DFT results

r2SCAN+U run on tristrontium tungstate (space group C2/c) finished: net magnetic moment = 0.00 μB per formula unit
PBE run on Lu2Pt2Sn (space group P42/mnm) finished: net magnetic moment = 0.00 μB per formula unit